rev-vdW-DF2 gives SiC [P-6m2] (-1.5% biaxial strain in the (0001) plane) an a of 3.055 Å, a cell parameter along the c axis of 6.637 Å, a calculated density of 2.481 g/cm3, a mean NN distance of 1.764 Å, a minimum first-shell coordination distance d_min of Si of 1.764 Å and a maximum first-shell bond length around silicon of 1.764 Å. In the lab, unstrained SiC (α (hexagonal), P63mc) shows a density of 3.217 g/cm³.